Calculated properties

platinum(II) oxide (F-43m, cubic) was studied in DFT (PBEsol), where its density of states within about 0.2 eV of the Fermi level equals 1.470 states/eV per atom, its mean Fermi velocity equals 3.039 10⁵ m/s and its energy relative to the P42/m structure equals 852.4 meV/atom.

cobalt(III) phosphate (Pna21, orthorhombic) was studied in r2SCAN+U, where its gap slope with pressure equals 68.0 meV/GPa, its theoretical gap slope with log volume equals -1.02 eV, its log moment slope with log volume equals -0.02 and its hydrostatic bulk modulus equals 14.9 GPa.

Within r2SCAN+D3(BJ), CH7N7O4 (Pc) (at 3 GPa) is found to have a theoretical band gap of 2.08 eV.

K2AgNbTe4 (Fddd) was studied in r2SCAN+rVV10, where its energy above hull equals 7 meV/atom, its cohesive energy equals 3.46 eV/atom, its density equals 4.60 g/cm³ and its formation energy with spin-orbit coupling equals -0.731 eV/atom.

Within DFT (r2SCAN), DyNiRh intermetallic (Imma, orthorhombic) is found to have a mean energy of a set of vacancies of 1.46 eV.

Within r2SCAN+rVV10 shifted to the HSE06 gap, YVSe4 (yttrium vanadium selenide) (P-1, triclinic) is found to have a refractive index at long wavelengths of 2.81, an electronic permittivity of 7.89, a refractive index at 589 nm of 3.51, a birefringence at long wavelengths of 0.288, a birefringence at 589 nm of 0.727 and an onset of direct absorption at 1 per μm of 1.95 eV.

Ir2InGa2 (P4/mbm) was studied in DFT (r2SCAN), where its mean Bader charge (Ir) equals -1.04 e, its mean Bader charge (In) equals 0.64 e and its mean Bader charge (Ga) equals 0.72 e.

Electrons in the conduction band of Ba2AuInO4 (barium gold indium oxide) (P4/mmm, tetragonal) was studied in r2SCAN with spin–orbit coupling, where its highest power factor over relaxation time (300 K) equals 14 ×10¹⁰ W/(m K² s), its highest power factor over relaxation time (600 K) equals 35 ×10¹⁰ W/(m K² s) and its highest power factor over relaxation time (900 K) equals 55 ×10¹⁰ W/(m K² s).

CaMo2O4 (calcium molybdenum oxide) (Cmcm, orthorhombic) was studied in r2SCAN+U, where its quadrupole coupling size (Mo) equals 4.58 MHz and its highest NQR line (Mo) equals 1.37 MHz.

a RbCl(110)/CaPtF6(01-12) junction was studied in r2SCAN+rVV10, where its work of separation equals 0.481 J/m², its shortest distance across equals 2.67 Å and its interface dipole equals -1.29 eV.

ZnRb2Cl2Br2 (I4/mmm, tetragonal) was studied in DFT (r2SCAN), where its lowest optical phonon at the zone centre (negative if imaginary) equals 41.49 cm⁻¹, its mean electronic relative permittivity equals 2.964, its long-wavelength refractive index (mean over directions) equals 1.722 and its birefringence (extraordinary less ordinary index) equals -0.005.

Ti6Mo2Cu3Ni (I4mm) was studied in DFT (r2SCAN), where its density of states within about 0.4 eV of the Fermi level equals 1.060 states/eV per atom and its highest zone-centre vibration of the computed cell equals 288.2 cm⁻¹.

Mg2SiS4 (P-3m1, trigonal) was studied in MACE-MPA-0 (machine-learned potential), where its elastic constant C44 equals 24.91 GPa, its Poisson's ratio (Hill average) equals 0.315, its longitudinal speed of sound in a polycrystal equals 5.882 km/s, its transverse speed of sound in a polycrystal equals 3.057 km/s and its elastic Debye temperature equals 372.8 K.

Ca2Ag3Zn4 (Fmmm) was studied in DFT (r2SCAN), where its interband ε2 (3 eV) equals 4.2 and its interband ε2 (5 eV) equals 3.4.

TcOF4 (P63/m, hexagonal) was studied in r2SCAN+rVV10 shifted to the HSE06 gap, where its onset of direct absorption at 1 per μm equals 3.50 eV, its theoretical onset above band gap equals 0.04 eV, its onset of direct absorption at 10 per μm equals 6.21 eV, its direct absorption at 589 nm equals 0.00 per μm and its efficiency of an ideal solar cell 0.5 μm thick by direct absorption equals 0.8 %.

Within hybrid DFT (HSE06), BaAuSe3 (barium gold selenide) (P21/m, monoclinic) is found to have a theoretical band gap of 0.00 eV.

Within r2SCAN+rVV10 with HSE06 band edges, Fm-3m PbF2(110) on Imma MgB7(010) is found to have a valence offset (film less substrate) of -3.16 eV and a conduction offset (film less substrate) of 0.116 eV.

Hf6MoPt intermetallic (I4/mmm, tetragonal) was studied in DFT (r2SCAN), where its plasma frequency equals 3.49 eV, its rms Fermi velocity equals 2.99 ×10⁵ m/s, its resistivity times mean free path equals 13.2 ×10⁻¹⁶ Ω m², its lowest plasma frequency equals 2.65 eV, its highest plasma frequency equals 3.84 eV and its resistivity times mean free path along best axis equals 11.2 ×10⁻¹⁶ Ω m².

Within r2SCAN+rVV10, C15H15N5O4 (P-1, triclinic) is found to have an electrons per atom (filled shells, N 2p) of 3.0 and a band centre from the valence band top (filled shells, N 2p) of -5.83 eV.

Electrons in the conduction band of α-lithium nitride was studied in HSE06 with spin–orbit coupling, where its Seebeck coefficient at 600 K (doping 1e+18 per cm³) equals -560 μV/K, its Seebeck coefficient at 600 K (doping 1e+19 per cm³) equals -366 μV/K, its Seebeck coefficient at 600 K (doping 1e+20 per cm³) equals -194 μV/K and its Seebeck coefficient at 600 K (doping 1e+21 per cm³) equals -64 μV/K.

Within DFT (r2SCAN), HfZrPdCu (Amm2) is found to have a field gradient Vzz (Hf) of 2.79 ×10²¹ V/m², a field gradient's asymmetry (Hf) of 0.58, a quadrupole coupling size (Hf) of 227 MHz, a highest NQR line (Hf) of 47.0 MHz, a field gradient Vzz (Zr) of 1.92 ×10²¹ V/m² and a field gradient's asymmetry (Zr) of 0.57.

strontium stannate (Cmcm, orthorhombic) was studied in DFT (r2SCAN), where its nearest neighbours (Sn–O) equals 2.05 Å and its nearest neighbours (Sr–O) equals 2.49 Å.

Within hybrid DFT (HSE06), Ti5In intermetallic (P-62m, hexagonal) (-1% biaxial strain in the (0001) plane) is found to have a volume of 17.5 Å³/atom.

erbium titanate (Fd-3m, cubic) was studied in DFT (r2SCAN), where its mean Bader charge (Er) equals 2.24 e, its mean Bader charge (Ti) equals 2.39 e and its mean Bader charge (O) equals -1.32 e.